r2SCAN gives CeZnAsN [R-3m] a unit cell volume (hexagonal axes) of 436.8 Å³ and a number of formula units Z of 6.
r2SCAN+D3(BJ) gives Zr2Ta2CN [P2/m] a unit cell volume (Z = 1) of 88.96 Å³.
HSE06 gives Hf₂ZrAg [P4/mmm] a unit cell volume of 85.57 Å³ and a number of formula units Z of 1.
r2SCAN predicts that Zr₈CN₂ [C2/m] has a unit cell volume of 396.2 Å³, a number of formula units Z of 2 and a volume per atom of 18.01 Å³.
r2SCAN gives BaLaPd₂Ga₂ [P-3m1] a unit cell volume of 150.7 Å³ and a number of atoms in the cell of 6.
PET-OMAD-S (machine-learned potential) gives Al2B4N5Sb [R3] a unit cell volume (hexagonal axes, Z = 3) of 350.1 Å³.
r2SCAN+U gives Cr6Sb8O25 [P-1] a unit cell volume (Z = 1) of 478.9 Å³.
rMS-RPBEl predicts that WMnNiAl [F-43m] has a unit cell volume (Z = 4) of 202.3 Å³.
r2SCAN gives LaAu [Cmcm] a unit cell volume of 221.3 Å³, a number of atoms in the cell of 8 and a volume per atom of 27.67 Å³.
PBE gives monoclinic indium germanate a unit cell volume of 298.7 Å³ and a number of formula units Z of 2.
LDA predicts that Ta₂MoSi₆ [I4/mmm] has a unit cell volume of 248.3 Å³ and a number of atoms in the cell of 18.
GFN1-xTB (tight binding) gives copper [I4/mmm] a unit cell volume (2 atoms) of 28.25 Å³.
r2SCAN gives CsTlPdF₆ [F-43m] a unit cell volume of 660.2 Å³ and a number of formula units Z of 4.
PBEsol gives MgHg₃S₂Se₂ [Fmm2] a unit cell volume of 845.4 Å³ and a number of formula units Z of 4.
r2SCAN+rVV10 predicts that LiCo(CN2)2 [C2/c] has a unit cell volume (32 atoms) of 295.7 Å³ and a volume per atom of 9.240 Å³.
r2SCAN gives LaY₂BiTa₂O₁₂ [P2/c] a unit cell volume (36 atoms) of 472.0 Å³ and a volume per atom of 13.11 Å³.
r2SCAN gives Nb2OsH2 [I4/mmm] a unit cell volume (10 atoms) of 107.1 Å³.
PET-OMat-S (machine-learned potential) predicts that Hf₂PdSi₂ [Immm] has a unit cell volume of 167.1 Å³, a number of formula units Z of 2 and a volume per atom of 16.71 Å³.
r2SCAN predicts that strontium tantalum oxynitride [Pmc2₁] has a unit cell volume of 132.4 Å³, a number of formula units Z of 2 and a volume per atom of 13.24 Å³.
MACE-MPA-0 (machine-learned potential) predicts that CuAu-ordered In₀.₅Ga₀.₅P [P-4m2] has a unit cell volume (4 atoms) of 95.10 Å³.
HSEsol predicts that K3NaN4I2 [Cm] has a unit cell volume (20 atoms) of 539.2 Å³.
PBE predicts that Mg₄HgO₅ [Immm] has a unit cell volume of 221.5 Å³ and a number of formula units Z of 2.
r2SCAN gives MgPb₂H [P4/nmm] a unit cell volume (8 atoms) of 170.6 Å³.
r2SCAN+rVV10 predicts that C11H13N3O9Zn [P-1] has a unit cell volume of 697.8 Å³ and a number of formula units Z of 2.